compound  symmetry  functional  result
tetragonal ordered W0.5Mo2.5Al  P-4m2  r2SCAN  C11 464 GPa; C12 134 GPa; C13 127 GPa; C33 470 GPa; C44 113 GPa; C66 117 GPa
NiAu5Ga4  C2/m  r2SCAN  imaginary part of the interband dielectric function at 3 eV 13; imaginary part of the interband dielectric function at 5 eV 5.5